DFT results

With DFT-r2SCAN, we obtain for Ca1 Cd1 Cl1 I1 O2 Pb1 [Cm] a volume of 23.3 Å³ per atom.

With PET-OMat-S (machine-learned potential), we obtain for Mn1 Pt5 [Cmmm] a volume of 15.3 Å³ per atom.

Calculations on Cu3 O19 Ta7 [P21/m] with r2SCAN+U yield a volume of 11.8 Å³ per atom.

With DFT-r2SCAN, we obtain for ScInAl2N4 [R-3m] (at 10 GPa) a volume of 9.7 Å³ per atom.

Calculations on Ag1 H6 Li1 Na1 Rh1 [F-43m] with PET-OMAD-S (machine-learned potential) yield a volume of 8.6 Å³ per atom.

With DFT-PBEsol, we obtain for Co2 In1 Mn1 [Fm-3m] a volume of 12.7 Å³ per atom.

Calculations on Cu2 Li2 O9 S2 [P42] with DFT-r2SCAN yield a volume of 11.7 Å³ per atom.

Calculations on Al3 Nb2 [C2/m] with PET-OMat-S (machine-learned potential) yield a volume of 16.8 Å³ per atom.